Calculated properties

Crystal	Symmetry	Functional	Energy above hull (E<sub>hull</sub>) [meV/atom]	Atomisation energy per atom [eV atom⁻¹]	DOS at E<sub>F</sub> [per eV per atom]	Sommerfeld parameter γ from the bare DOS at E<sub>F</sub> [mJ/(mol K²)]	ρ [g/cm³]
MnPd3In	C2/c	r2SCAN	45	4.10	0.34	4.00	10.21